{"formula": "V₃InN₄", "sg": "#221", "xc": "DFT (PBEsol)", "remark": "not the ground state", "unit cell volume [Å³]": 77.79, "number of formula units Z": 1}
{"formula": "LaMgAuGa₂", "sg": "#44", "xc": "DFT (r2SCAN)", "unit cell volume (Z = 2) [Å³]": 214.9}
{"formula": "Co2GaGe2", "sg": "P-3m1", "xc": "DFT (r2SCAN)", "unit cell volume [Å³]": 67.14, "number of atoms in the cell": 5}
{"formula": "cubic SrTiO₃", "xc": "PET-OMat (a learned potential that was trained on PBE), at its own relaxed structure and not DFT's", "unit cell volume [Å³]": 61.30, "number of atoms in the cell": 5}
{"formula": "SrLaAgSi₃", "sg": "#69", "xc": "DFT (r2SCAN)", "unit cell volume (Z = 8) [Å³]": 1116}
{"formula": "ZrS", "sg": "#129", "xc": "hybrid DFT (HSE06)", "unit cell volume [Å³]": 70.82, "number of formula units Z": 2}
{"formula": "Hf₃Nb₂Ga₃", "sg": "#193", "xc": "PET-OMat-S (machine-learned potential)", "unit cell volume [Å³]": 299.2, "number of formula units Z": 2}
{"formula": "AgMg₅", "sg": "#189", "xc": "DFT (LDA)", "unit cell volume (6 atoms) [Å³]": 120.6}
{"formula": "GeSi₂O₆", "sg": "#5", "xc": "DFT (PBE)", "unit cell volume (Z = 2) [Å³]": 238.2, "volume per atom [Å³]": 13.23}
{"formula": "LaGe2BiO6", "sg": "R-3m", "xc": "DFT (PBEsol)", "unit cell volume (hexagonal axes) [Å³]": 561.4, "number of atoms in the cell": 30}
{"formula": "NiAs-type PtSb", "xc": "r2SCAN+rVV10", "unit cell volume (4 atoms) [Å³]": 82.60}
{"formula": "Ti₃Mo₂Cu", "sg": "#123", "xc": "DFT (PBEsol)", "unit cell volume [Å³]": 89.68, "number of atoms in the cell": 6}